Simulation summary

compound & space group & method & result \\
\hline
V2P5 & Pnma & DFT-r2SCAN & mean Bader charge (V) 1.21 e; mean Bader charge (P) -0.49 e \\
Ti$_2$Au$_6$In & C2/m, monoclinic & DFT-r2SCAN & mean Bader charge (Ti) 1.58 e; mean Bader charge (Au) -0.67 e; mean Bader charge (In) 0.88 e \\
Y7Ni5In6Ge3 & P-6 & DFT-r2SCAN & mean Bader charge (Y) 1.63 e; mean Bader charge (Ni) -0.96 e; mean Bader charge (In) -0.47 e; mean Bader charge (Ge) -1.26 e \\
LaRhGa11 & C2/m & DFT-r2SCAN & mean Bader charge (La) 1.47 e; mean Bader charge (Rh) -0.87 e; mean Bader charge (Ga) -0.05 e \\
Zr$_4$AsP$_3$ & R$\bar{3}$m, rhombohedral & DFT-r2SCAN & mean Bader charge (Zr) 1.73 e; mean Bader charge (As) -1.56 e; mean Bader charge (P) -1.78 e \\
Rb$_2$Sb$_4$S$_7$ & P2$_1$/c, monoclinic & r2SCAN+rVV10 & mean Bader charge (Rb) 0.84 e; mean Bader charge (Sb) 1.19 e; mean Bader charge (S) -0.92 e \\
C$_{13}$H$_{14}$BrCuN$_3$O$_6$ & P$\bar{1}$, triclinic & r2SCAN+rVV10 & mean Bader charge (N) -0.57 e; mean Bader charge (H) 0.25 e; mean Bader charge (Cu) 1.16 e; mean Bader charge (C) 0.20 e; mean Bader charge (O) -0.91 e; mean Bader charge (Br) -0.09 e \\
ZrNbW14 & Cmmm & DFT-r2SCAN & mean Bader charge (Zr) 1.25 e; mean Bader charge (Nb) 0.76 e; mean Bader charge (W) -0.14 e \\
CsK2SbS4 & I-42m & r2SCAN+rVV10 & mean Bader charge (Cs) 0.82 e; mean Bader charge (K) 0.83 e; mean Bader charge (Sb) 1.69 e; mean Bader charge (S) -1.04 e \\
KGdCdTe$_3$ & Cmcm, orthorhombic & r2SCAN+rVV10 & mean Bader charge (K) 0.82 e; mean Bader charge (Gd) 1.76 e; mean Bader charge (Cd) 0.45 e; mean Bader charge (Te) -1.01 e \\
V$_4$OF$_{11}$ & P1, triclinic & r2SCAN+U & mean Bader charge (V) 2.20 e; mean Bader charge (O) -0.89 e; mean Bader charge (F) -0.72 e \\
NiPt$_2$ & P$\bar{3}$m1, trigonal & DFT-r2SCAN & mean Bader charge (Ni) 0.50 e; mean Bader charge (Pt) -0.25 e \\
Sc$_4$MgRh$_5$ & P4/mmm, tetragonal & DFT-r2SCAN & mean Bader charge (Sc) 1.57 e; mean Bader charge (Mg) 1.58 e; mean Bader charge (Rh) -1.57 e \\
Tb$_4$Ni$_{10}$Ga$_{21}$ & C2/m, monoclinic & DFT-r2SCAN & mean Bader charge (Tb) 1.48 e; mean Bader charge (Ni) -0.63 e; mean Bader charge (Ga) 0.02 e \\
Ni$_4$Fe$_4$PdS$_8$ & F$\bar{4}$3m, cubic & DFT-r2SCAN & mean Bader charge (Ni) 0.44 e; mean Bader charge (Fe) 0.97 e; mean Bader charge (Pd) 0.41 e; mean Bader charge (S) -0.76 e \\
LaPuH$_2$Cl$_4$ & P$\bar{6}$m2, hexagonal & r2SCAN+rVV10 & mean Bader charge (La) 1.99 e; mean Bader charge (Pu) 1.95 e; mean Bader charge (H) -0.57 e; mean Bader charge (Cl) -0.70 e \\
MgRuAl11 & C2/m & DFT-r2SCAN & mean Bader charge (Mg) 1.57 e; mean Bader charge (Ru) -4.84 e; mean Bader charge (Al) 0.30 e \\
C$_8$H$_{21}$NO$_4$S & P$\bar{1}$, triclinic & r2SCAN+rVV10 & mean Bader charge (C) 0.07 e; mean Bader charge (H) 0.10 e; mean Bader charge (O) -1.39 e; mean Bader charge (N) -1.11 e; mean Bader charge (S) 4.03 e \\
ZrTiRu & Imma & DFT-r2SCAN & mean Bader charge (Zr) 1.23 e; mean Bader charge (Ti) 0.75 e; mean Bader charge (Ru) -1.98 e \\
Ba$_2$PoO$_4$ & I4/mmm, tetragonal & DFT-r2SCAN & mean Bader charge (Ba) 1.56 e; mean Bader charge (Po) 2.33 e; mean Bader charge (O) -1.36 e \\
EuPdGa$_3$ & Cmcm, orthorhombic & DFT-r2SCAN & mean Bader charge (Eu) 1.36 e; mean Bader charge (Pd) -0.92 e; mean Bader charge (Ga) -0.15 e \\
Sr$_5$AgAu$_2$ & I4/mcm, tetragonal & DFT-r2SCAN & mean Bader charge (Sr) 1.18 e; mean Bader charge (Ag) -2.13 e; mean Bader charge (Au) -1.80 e \\
HfNbCu$_2$Si$_4$ & P4mm, tetragonal & DFT-r2SCAN & mean Bader charge (Hf) 1.49 e; mean Bader charge (Nb) 1.02 e; mean Bader charge (Cu) -0.24 e; mean Bader charge (Si) -0.51 e \\
Y3Mg3ZnGa2 & P-62m & DFT-r2SCAN & mean Bader charge (Y) 1.51 e; mean Bader charge (Mg) 1.32 e; mean Bader charge (Zn) -3.09 e; mean Bader charge (Ga) -2.70 e \\